Calculations on lutetium oxyselenide (Lu2O2Se) in P-3m1 with hybrid DFT (HSE06) yield a volume of the unit cell (5 atoms) of 82.12 Å³.
Calculations on La2Pt2Sb in Immm with DFT (r2SCAN) yield a volume of the unit cell (10 atoms) of 246.2 Å³.
With DFT (r2SCAN), we obtain for SnYF7 in P21 a volume of the unit cell (18 atoms) of 269.3 Å³.
With DFT (r2SCAN), we obtain for Mg5Cd in Amm2 a volume of the unit cell (Z = 2) of 263.4 Å³ and a volume per atom of 21.95 Å³.
With DFT (r2SCAN), we obtain for Zr2WRe3 in R-3 a volume of the unit cell (hexagonal axes) of 1906 Å³ and a number of formula units Z of 18.
Calculations on Sc2GeSe in Cmcm with DFT (r2SCAN) yield a volume of the unit cell of 316.8 Å³ and a number of formula units Z of 4.
Calculations on InLa3Te6 in Cmc21 with DFT (r2SCAN) yield a volume of the unit cell of 1496 Å³, a number of formula units Z of 4 and a volume per atom of 37.40 Å³.
With DFT (r2SCAN), we obtain for CuBiBaF7 in C2/m a volume of the unit cell (40 atoms) of 570.0 Å³ and a volume per atom of 14.25 Å³.
Calculations on Sn2PdAgNi4 in R3m with DFT (PBEsol) yield a volume of the unit cell (hexagonal axes, Z = 3) of 337.5 Å³ and a volume per atom of 14.06 Å³.
Calculations on GaAlAs2 in P3m1 with GFN1-xTB (tight binding) yield a volume of the unit cell of 91.19 Å³ and a number of formula units Z of 1.
With MACE-MPA-0 (machine-learned potential), we obtain for bridgmanite (MgSiO3) in Pnma a volume of the unit cell of 168.8 Å³, a number of atoms in the cell of 20 and a volume per atom of 8.441 Å³.
With hybrid DFT (HSE06), we obtain for MoTi7Ni16O32 in P-43m a volume of the unit cell of 581.3 Å³ and a number of atoms in the cell of 56.
Calculations on CaSiSeO6 in P312 with SevenNet-0 (machine-learned potential) yield a volume of the unit cell (9 atoms) of 102.3 Å³ and a volume per atom of 11.37 Å³.
With MS0, we obtain for SrScRu2Ge2 in P4mm a volume of the unit cell (6 atoms) of 127.0 Å³.
With r2SCAN+rVV10, we obtain for Mo4BS8Cl3 in P-6 a volume of the unit cell (Z = 1) of 336.8 Å³.
With r2SCANh, we obtain for hexagonal close-packed yttrium a volume of the unit cell of 67.98 Å³ and a number of atoms in the cell of 2.